Q: What does hybrid DFT (HSE06) give for the Sr(3d5/2) photoemission peak of cubic SrRuO3 (Pm-3m)?
A: The binding energy from the Fermi level is 132.11 eV.

Q: What does DFT (r2SCAN) give for NbMoIr2 (P4/mmm) (remark: metallic, and in good metals electrons carry most of the heat)?
A: The bulk over shear modulus is 2.07, the longitudinal sound speed is 5.65 km/s, the transverse sound speed is 3.07 km/s, the mean sound speed is 3.42 km/s, the Debye temperature is 411 K and the minimum lattice thermal conductivity is 1.1 W/(m K).

Task: estimate the DFT (r2SCAN) result for Li2Sc2TiS6 (C2/m).
Answer: electrons per atom (filled shells, Sc 3d) 1.6, electrons per atom (filled shells, Ti 3d) 2.5, electrons per atom (filled shells, S 3p) 4.8 and band centre from the valence band top (filled shells, S 3p) -2.35 eV

Task: estimate the DFT (r2SCAN) result for TiMnCo2Ir2Ga2 (P-4m2).
Answer: interband ε2 (0.5 eV) 16, interband ε2 (0.75 eV) 16, interband ε2 (1 eV) 18, interband ε2 (1.25 eV) 20, interband ε2 (1.5 eV) 21 and interband ε2 (2 eV) 21